DFT results

| Crystal | Space group | Functional | Result |
|---|---|---|---|
| HgZnSTe | P3m1 | GGA-PBEsol | volume of the conventional unit cell 106.0 Å³; number of formula units Z 1 |
| NbCoNiAl | F-43m | GGA-PBEsol | volume of the conventional unit cell (16 atoms) 205.6 Å³; volume per atom 12.85 Å³ |
| alpha-LiAlO2 | R-3m | r2SCAN meta-GGA | unit cell volume (hexagonal axes) 96.24 Å³; number of atoms in the cell 12 |
| In4NP2Sb | Pmm2 | r2SCAN meta-GGA | unit-cell volume (Z = 1) 198.4 Å³ |
| In3NAs2 | P3m1 | GGA-PBEsol | cell volume V (Z = 1) 141.5 Å³ |
| WMoO6 | P21 | GGA-PBEsol | unit cell volume 218.9 Å³; number of formula units Z 2 |
| MgYIr2Ge2 | P-3m1 | SevenNet-0 (machine-learned potential) | unit-cell volume (6 atoms) 106.1 Å³; volume per atom 17.68 Å³ |
| CoBTe3 | P21 | r2SCAN+rVV10 | conventional cell volume (Z = 16) 1834 Å³ |
| TaNb2Mo3Al2 | C2 | SevenNet-l3i5 (machine-learned potential) | unit cell volume (Z = 2) 264.1 Å³ |
| ordered HgS0.5Se0.5 | Cc | PET-OMat-S+D3(BJ) (machine-learned potential) | unit-cell volume 887.0 Å³; number of atoms in the cell 32; volume per atom 27.72 Å³ |
| forsterite (Mg2SiO4) | Pnma | r2SCAN meta-GGA | unit-cell volume 287.6 Å³; number of atoms in the cell 28; volume per atom 10.27 Å³ |
| InZrN2 | R-3m | r2SCAN meta-GGA | unit cell volume (hexagonal axes) 150.6 Å³; number of formula units Z 3 |
| MgZnIn4O8 | F-43m | MACE-MPA-0 (machine-learned potential) | cell volume 738.5 Å³; number of formula units Z 4 |
| Hf3PbO8 | Immm | SevenNet-0 (machine-learned potential) | cell volume (24 atoms) 314.7 Å³ |
| LaPt2Al2 | P4/mmm | GGA-PBEsol | cell volume V 97.05 Å³; number of formula units Z 1 |
| 4H-SiC | - | non-SCC DFTB (tight binding) | unit cell volume (Z = 4) 84.37 Å³ |